Simulation summary

r2SCAN gives tantalum boride (Ta₅B₆) [No. 65] a calculated E_g of 0.0 eV.
r2SCAN+rVV10 gives NbZrN2 [P4/nmm] a calculated E_g of 0.0 eV.
HSE06@PBE gives a 2D form of Sb₈Se₆Te₅S (+3% equibiaxial in-plane strain) a calculated E_g of 0.9 eV.
PBE predicts that Ti3Re3BeSi2 [P-62m] has a calculated E_g of 0.0 eV.